With r2SCAN with spin–orbit coupling, we obtain for p-type transport in B12 H12 I1 K3 [R-3m] a Seebeck coefficient at 900 K (doping 1e+18 per cm³) of 773 μV/K, a Seebeck coefficient at 900 K (doping 1e+19 per cm³) of 575 μV/K, a Seebeck coefficient at 900 K (doping 1e+20 per cm³) of 376 μV/K and a Seebeck coefficient at 900 K (doping 1e+21 per cm³) of 174 μV/K.

With HSE06 with spin–orbit coupling, we obtain for free carriers (electrons) in ordered GeSe0.5S0.5 [R3m] a Seebeck coefficient at 900 K (doping 1e+18 per cm³) of -197 μV/K, a Seebeck coefficient at 900 K (doping 1e+19 per cm³) of -429 μV/K, a Seebeck coefficient at 900 K (doping 1e+20 per cm³) of -271 μV/K and a Seebeck coefficient at 900 K (doping 1e+21 per cm³) of -104 μV/K.

With r2SCAN with spin–orbit coupling, we obtain for free carriers (electrons) in Cu2 Mg1 S8 Sn3 [R-3m] (remark: The undoped crystal's own electrons and holes change the coefficient by 10 μV/K or more up to 10¹⁹ per cm³ at 900 K, and the second set's often at heavier doping and lower temperature too. Those values hang on the gap, and on giving electrons and holes the same relaxation time. r2SCAN usually makes a gap too narrow. HSE06 gives these bands a gap of 1.40 eV) a Seebeck coefficient at 900 K (doping 1e+18 per cm³) of -334 μV/K, a Seebeck coefficient at 900 K (doping 1e+19 per cm³) of -427 μV/K, a Seebeck coefficient at 900 K (doping 1e+20 per cm³) of -272 μV/K and a Seebeck coefficient at 900 K (doping 1e+21 per cm³) of -103 μV/K.

Calculations on free carriers (electrons) in Ag1 Lu1 Si1 [P-62m] with r2SCAN with spin–orbit coupling (remark: The undoped crystal's own electrons and holes change the coefficient by 10 μV/K or more up to 10²⁰ per cm³ at 300 K, up to 10²¹ at 600 K and up to 10²¹ at 900 K, and the second set's often at heavier doping and lower temperature too. Those values hang on the overlap, and on giving electrons and holes the same relaxation time. r2SCAN can close a real gap. HSE06 gives these bands no gap) yield a Seebeck coefficient at 900 K (doping 1e+18 per cm³) of -3 μV/K, a Seebeck coefficient at 900 K (doping 1e+19 per cm³) of -3 μV/K, a Seebeck coefficient at 900 K (doping 1e+20 per cm³) of -7 μV/K and a Seebeck coefficient at 900 K (doping 1e+21 per cm³) of -28 μV/K.

With r2SCAN with spin–orbit coupling, we obtain for free carriers (electrons) in α-TaO(PO4) a Seebeck coefficient at 900 K (doping 1e+18 per cm³) of -827 μV/K, a Seebeck coefficient at 900 K (doping 1e+19 per cm³) of -629 μV/K, a Seebeck coefficient at 900 K (doping 1e+20 per cm³) of -432 μV/K and a Seebeck coefficient at 900 K (doping 1e+21 per cm³) of -240 μV/K.

With HSE06 with spin–orbit coupling, we obtain for free carriers (electrons) in Ag2 P2 Si1 [I-42d] a Seebeck coefficient at 900 K (doping 1e+18 per cm³) of -369 μV/K, a Seebeck coefficient at 900 K (doping 1e+19 per cm³) of -272 μV/K and a Seebeck coefficient at 900 K (doping 1e+20 per cm³) of -101 μV/K.

Calculations on free carriers (electrons) in H1 Se1 Y1 [P-6m2] with r2SCAN with spin–orbit coupling yield a Seebeck coefficient at 900 K (doping 1e+18 per cm³) of -535 μV/K, a Seebeck coefficient at 900 K (doping 1e+19 per cm³) of -343 μV/K, a Seebeck coefficient at 900 K (doping 1e+20 per cm³) of -196 μV/K and a Seebeck coefficient at 900 K (doping 1e+21 per cm³) of -136 μV/K.

With HSE06 with spin–orbit coupling, we obtain for p-type transport in ordered In0.75Al0.25Sb [P-43m] a Seebeck coefficient at 900 K (doping 1e+18 per cm³) of 338 μV/K, a Seebeck coefficient at 900 K (doping 1e+19 per cm³) of 374 μV/K, a Seebeck coefficient at 900 K (doping 1e+20 per cm³) of 194 μV/K and a Seebeck coefficient at 900 K (doping 1e+21 per cm³) of 79 μV/K.

With r2SCAN with spin–orbit coupling, we obtain for free carriers (electrons) in Sn1 Sr4 Te5 [I4/mmm] (remark: The undoped crystal's own electrons and holes change the coefficient by 10 μV/K or more up to 10¹⁸ per cm³ at 900 K, and the second set's often at heavier doping and lower temperature too. Those values hang on the gap, and on giving electrons and holes the same relaxation time. r2SCAN usually makes a gap too narrow. HSE06 gives these bands a gap of 1.07 eV) a Seebeck coefficient at 900 K (doping 1e+18 per cm³) of -523 μV/K, a Seebeck coefficient at 900 K (doping 1e+19 per cm³) of -378 μV/K, a Seebeck coefficient at 900 K (doping 1e+20 per cm³) of -207 μV/K and a Seebeck coefficient at 900 K (doping 1e+21 per cm³) of -77 μV/K.

With HSE06 with spin–orbit coupling, we obtain for holes in AgMg2AlSe4 [I-42m] a Seebeck coefficient at 900 K (doping 1e+18 per cm³) of 813 μV/K, a Seebeck coefficient at 900 K (doping 1e+19 per cm³) of 615 μV/K, a Seebeck coefficient at 900 K (doping 1e+20 per cm³) of 416 μV/K and a Seebeck coefficient at 900 K (doping 1e+21 per cm³) of 217 μV/K.

Calculations on free carriers (electrons) in Ni1 S5 Ta2 [Cmcm] with HSE06 with spin–orbit coupling yield a Seebeck coefficient at 900 K (doping 1e+19 per cm³) of -84 μV/K, a Seebeck coefficient at 900 K (doping 1e+20 per cm³) of -291 μV/K and a Seebeck coefficient at 900 K (doping 1e+21 per cm³) of -120 μV/K.

Calculations on holes in BiScO4 [P2/c] with r2SCAN with spin–orbit coupling yield a Seebeck coefficient at 900 K (doping 1e+18 per cm³) of 860 μV/K, a Seebeck coefficient at 900 K (doping 1e+19 per cm³) of 665 μV/K, a Seebeck coefficient at 900 K (doping 1e+20 per cm³) of 467 μV/K and a Seebeck coefficient at 900 K (doping 1e+21 per cm³) of 271 μV/K.

With r2SCAN with spin–orbit coupling, we obtain for free carriers (electrons) in Ca1 Na2 O12 P4 [P4/nbm] a Seebeck coefficient at 900 K (doping 1e+18 per cm³) of -553 μV/K, a Seebeck coefficient at 900 K (doping 1e+19 per cm³) of -356 μV/K and a Seebeck coefficient at 900 K (doping 1e+20 per cm³) of -173 μV/K.

With HSE06 with spin–orbit coupling, we obtain for free carriers (electrons) in ordered Mg0.25Hg0.5Cd0.25S [I-42m] a Seebeck coefficient at 900 K (doping 1e+18 per cm³) of -412 μV/K, a Seebeck coefficient at 900 K (doping 1e+19 per cm³) of -222 μV/K and a Seebeck coefficient at 900 K (doping 1e+20 per cm³) of -80 μV/K.

With r2SCAN with spin–orbit coupling, we obtain for electrons in pyrite-type SiP2 [Pa-3] (remark: The undoped crystal's own electrons and holes change the coefficient by 10 μV/K or more up to 10²¹ per cm³ at 300 K, up to 10²¹ at 600 K and up to 10²¹ at 900 K, and the second set's often at heavier doping and lower temperature too. Those values, of which some even have their sign reversed, hang on the overlap, and on giving electrons and holes the same relaxation time. r2SCAN can close a real gap. HSE06 gives these bands no gap) a Seebeck coefficient at 900 K (doping 1e+18 per cm³) of 14 μV/K, a Seebeck coefficient at 900 K (doping 1e+19 per cm³) of 14 μV/K, a Seebeck coefficient at 900 K (doping 1e+20 per cm³) of 13 μV/K and a Seebeck coefficient at 900 K (doping 1e+21 per cm³) of -9 μV/K.

With r2SCAN with spin–orbit coupling, we obtain for free carriers (electrons) in Cu3 Sb4 Y3 [I-43d] (remark: The undoped crystal's own electrons and holes change the coefficient by 10 μV/K or more up to 10¹⁹ per cm³ at 600 K and up to 10¹⁹ at 900 K, and the second set's often at heavier doping and lower temperature too. Those values hang on the gap, and on giving electrons and holes the same relaxation time. r2SCAN usually makes a gap too narrow. HSE06 gives these bands a gap of 0.51 eV) a Seebeck coefficient at 900 K (doping 1e+18 per cm³) of -104 μV/K, a Seebeck coefficient at 900 K (doping 1e+19 per cm³) of -164 μV/K, a Seebeck coefficient at 900 K (doping 1e+20 per cm³) of -169 μV/K and a Seebeck coefficient at 900 K (doping 1e+21 per cm³) of -80 μV/K.

With HSE06 with spin–orbit coupling, we obtain for p-type transport in As2 S3 [C2/m] a Seebeck coefficient at 900 K (doping 1e+18 per cm³) of 730 μV/K, a Seebeck coefficient at 900 K (doping 1e+19 per cm³) of 539 μV/K, a Seebeck coefficient at 900 K (doping 1e+20 per cm³) of 342 μV/K and a Seebeck coefficient at 900 K (doping 1e+21 per cm³) of 152 μV/K.

With HSE06 with spin–orbit coupling, we obtain for p-type transport in Cu1 K2 S4 V1 [Fddd] a Seebeck coefficient at 900 K (doping 1e+18 per cm³) of 787 μV/K, a Seebeck coefficient at 900 K (doping 1e+19 per cm³) of 588 μV/K, a Seebeck coefficient at 900 K (doping 1e+20 per cm³) of 390 μV/K and a Seebeck coefficient at 900 K (doping 1e+21 per cm³) of 196 μV/K.

Calculations on p-type transport in Ba1 Hf1 O8 P2 [C2/m] with HSE06 with spin–orbit coupling yield a Seebeck coefficient at 900 K (doping 1e+18 per cm³) of 832 μV/K, a Seebeck coefficient at 900 K (doping 1e+19 per cm³) of 634 μV/K, a Seebeck coefficient at 900 K (doping 1e+20 per cm³) of 435 μV/K and a Seebeck coefficient at 900 K (doping 1e+21 per cm³) of 239 μV/K.

With HSE06 with spin–orbit coupling, we obtain for p-type transport in ordered Sr0.5Ca0.5MoO4 [I-4m2] (remark: The holes are so heavy that they may hop rather than move in bands, which the calculation assumes) a Seebeck coefficient at 900 K (doping 1e+18 per cm³) of 905 μV/K, a Seebeck coefficient at 900 K (doping 1e+19 per cm³) of 707 μV/K, a Seebeck coefficient at 900 K (doping 1e+20 per cm³) of 508 μV/K and a Seebeck coefficient at 900 K (doping 1e+21 per cm³) of 310 μV/K.

Calculations on electrons in CuBS2 [I-42d] with HSE06 with spin–orbit coupling yield a Seebeck coefficient at 900 K (doping 1e+18 per cm³) of -560 μV/K, a Seebeck coefficient at 900 K (doping 1e+19 per cm³) of -365 μV/K, a Seebeck coefficient at 900 K (doping 1e+20 per cm³) of -199 μV/K and a Seebeck coefficient at 900 K (doping 1e+21 per cm³) of -99 μV/K.

With r2SCAN with spin–orbit coupling, we obtain for p-type transport in Au3 S3 Sb1 [R3c] a Seebeck coefficient at 900 K (doping 1e+18 per cm³) of 693 μV/K, a Seebeck coefficient at 900 K (doping 1e+19 per cm³) of 499 μV/K, a Seebeck coefficient at 900 K (doping 1e+20 per cm³) of 308 μV/K and a Seebeck coefficient at 900 K (doping 1e+21 per cm³) of 150 μV/K.

Calculations on free carriers (electrons) in Ba3 P4 Si2 [C2/c] with r2SCAN with spin–orbit coupling (remark: The undoped crystal's own electrons and holes change the coefficient by 10 μV/K or more up to 10¹⁸ per cm³ at 900 K, and the second set's often at heavier doping and lower temperature too. Those values hang on the gap, and on giving electrons and holes the same relaxation time. r2SCAN usually makes a gap too narrow. HSE06 gives these bands a gap of 1.24 eV) yield a Seebeck coefficient at 900 K (doping 1e+18 per cm³) of -500 μV/K, a Seebeck coefficient at 900 K (doping 1e+19 per cm³) of -408 μV/K, a Seebeck coefficient at 900 K (doping 1e+20 per cm³) of -228 μV/K and a Seebeck coefficient at 900 K (doping 1e+21 per cm³) of -85 μV/K.

With HSE06 with spin–orbit coupling, we obtain for holes in Zn(NO3)2 [R-3] (remark: The holes are so heavy that they may hop rather than move in bands, which the calculation assumes) a Seebeck coefficient at 900 K (doping 1e+18 per cm³) of 839 μV/K, a Seebeck coefficient at 900 K (doping 1e+19 per cm³) of 641 μV/K, a Seebeck coefficient at 900 K (doping 1e+20 per cm³) of 442 μV/K and a Seebeck coefficient at 900 K (doping 1e+21 per cm³) of 242 μV/K.

Calculations on free carriers (electrons) in Ho1 Na1 Se2 [R-3m] with HSE06 yield a Seebeck coefficient at 900 K (doping 1e+18 per cm³) of -666 μV/K, a Seebeck coefficient at 900 K (doping 1e+19 per cm³) of -468 μV/K, a Seebeck coefficient at 900 K (doping 1e+20 per cm³) of -274 μV/K and a Seebeck coefficient at 900 K (doping 1e+21 per cm³) of -110 μV/K.

With r2SCAN with spin–orbit coupling, we obtain for free carriers (electrons) in rock-salt CdS (remark: The undoped crystal's own electrons and holes change the coefficient by 10 μV/K or more up to 10¹⁸ per cm³ at 600 K and up to 10¹⁹ at 900 K, and the second set's often at heavier doping and lower temperature too. Those values hang on the gap, and on giving electrons and holes the same relaxation time. r2SCAN usually makes a gap too narrow. HSE06 gives these bands a gap of 1.23 eV) a Seebeck coefficient at 900 K (doping 1e+18 per cm³) of -165 μV/K, a Seebeck coefficient at 900 K (doping 1e+19 per cm³) of -315 μV/K and a Seebeck coefficient at 900 K (doping 1e+20 per cm³) of -168 μV/K.

Calculations on free carriers (electrons) in cubic SrZrO3 with r2SCAN with spin–orbit coupling yield a Seebeck coefficient at 900 K (doping 1e+18 per cm³) of -690 μV/K, a Seebeck coefficient at 900 K (doping 1e+19 per cm³) of -492 μV/K, a Seebeck coefficient at 900 K (doping 1e+20 per cm³) of -298 μV/K and a Seebeck coefficient at 900 K (doping 1e+21 per cm³) of -130 μV/K.

With HSE06 with spin–orbit coupling, we obtain for p-type transport in P4 Si2 Sr3 [C2/c] a Seebeck coefficient at 900 K (doping 1e+18 per cm³) of 711 μV/K, a Seebeck coefficient at 900 K (doping 1e+19 per cm³) of 513 μV/K, a Seebeck coefficient at 900 K (doping 1e+20 per cm³) of 316 μV/K and a Seebeck coefficient at 900 K (doping 1e+21 per cm³) of 130 μV/K.

Calculations on free carriers (electrons) in F3 Y1 [Cmcm] with HSE06 with spin–orbit coupling yield a Seebeck coefficient at 900 K (doping 1e+18 per cm³) of -704 μV/K, a Seebeck coefficient at 900 K (doping 1e+19 per cm³) of -507 μV/K, a Seebeck coefficient at 900 K (doping 1e+20 per cm³) of -312 μV/K and a Seebeck coefficient at 900 K (doping 1e+21 per cm³) of -148 μV/K.

Calculations on free carriers (electrons) in Nb3 S6 Y1 [P6_3/mcm] with HSE06 with spin–orbit coupling yield a Seebeck coefficient at 900 K (doping 1e+18 per cm³) of -462 μV/K, a Seebeck coefficient at 900 K (doping 1e+19 per cm³) of -430 μV/K and a Seebeck coefficient at 900 K (doping 1e+20 per cm³) of -238 μV/K.

With r2SCAN with spin–orbit coupling, we obtain for electrons in Cu2CdSiSe4 [Pmn21] (remark: The undoped crystal's own electrons and holes change the coefficient by 10 μV/K or more up to 10¹⁸ per cm³ at 900 K, and the second set's often at heavier doping and lower temperature too. Those values hang on the gap, and on giving electrons and holes the same relaxation time. r2SCAN usually makes a gap too narrow. HSE06 gives these bands a gap of 1.53 eV) a Seebeck coefficient at 900 K (doping 1e+18 per cm³) of -365 μV/K, a Seebeck coefficient at 900 K (doping 1e+19 per cm³) of -196 μV/K and a Seebeck coefficient at 900 K (doping 1e+20 per cm³) of -77 μV/K.

With HSE06, we obtain for p-type transport in Ge1 Li1 Sm1 [P-62m] a Seebeck coefficient at 900 K (doping 1e+21 per cm³) of 107 μV/K.